At the r²SCAN+D3(BJ)-ATM level, BaZnCdO3 [#44] shows a cell volume of 175.4 Å³ and a number of atoms in the cell of 12.